DFT results

| formula | symmetry | case | theory | surface ionization energy [eV] |
|---|---|---|---|---|
| (11-20)-oriented InB3N4 surface | #156 | 6.9 Å film | HSE06 | 5.30 |
| SrAl2SiS6 | C2/c | (131) surface, ending in S over Sr, from the bulk band edges | r2SCAN+rVV10 | 7.08 |
| (023)-oriented GeNTe surface | #12 | N termination above half a plane of Te and N, from the bulk band edges | HSE06 | 4.38 |
| (010)-oriented Cd3ZnS3Te surface | #8 | 4.1 Å film | EV93 | 5.61 |
| (110)-oriented NaPbIrH6 surface | #216 | 7.8 Å film | HISS | 5.54 |
| (11-1)-oriented FeSbO2F2 surface | #15 | F termination above Sb, from the bulk band edges | r2SCAN+U | 6.30 |
| Cs2CoF5 | Cmmm | (110) surface | r2SCAN | 4.53 |
| (110)-oriented Al2TeSe4 surface | #87 | half a plane of Te termination above Se, from the bulk band edges | HSE06 | 5.66 |